[r2SCAN] Fe2PdSn (space group P3m1) (remark: the magnetic order is undecided): net magnetization = 1.35 μB per atom
[r2SCAN+rVV10] Ca2Pd3Bi4 (space group I4/mmm): Re(ε) at 633 nm = -6.7, absorptive part ε2 of the complex permittivity for 633 nm light = 11
[r2SCAN+rVV10] AgAlCo2(11-20) slab (space group P3m1), film thickness 6.7 Å: net magnetization = 0.93 μB per atom
[r2SCAN+rVV10] cubic Cs3Sb: energy above the convex hull = 5 meV/atom, atomization energy per atom = 1.86 eV atom⁻¹, density = 4.61 g/cm^3, DFT+SOC formation energy = -0.575 eV atom⁻¹ [experimental value: density 4.4 g/cm³ (cubic)]
[r2SCAN+rVV10] Cl3H4InN (space group P1): ΔHf = -0.89 eV atom⁻¹
[r2SCAN] AgRhS4Sn (space group Imma): closest Rh–S contact distance = 2.39 Å, closest Ag–S contact distance = 2.49 Å, closest Sn–S contact distance = 2.55 Å
[r2SCAN] Ag2F6Tl (space group P2_1/c): average Bader volume of Tl = 15.8 Å^3, average Bader volume of Ag = 17.8 Å^3, average Bader volume of F = 15.7 Å^3
[r2SCAN with HSE06 band edges] SrCuScSe2S (space group Cmcm), S vacancy, in the growth that favours it most (remark: further charges may be stable): E_form (EF at midgap) = 2.36 eV